Computed values

formula & functional & root-mean-square Fermi velocity [10⁵ m/s] & plasma frequency along a [eV] & plasma frequency along b [eV] & plasma frequency along c [eV] \\
\hline
MnP-type NiGe & r2SCAN & 7.02 & 5.23 & 5.48 & 4.77 \\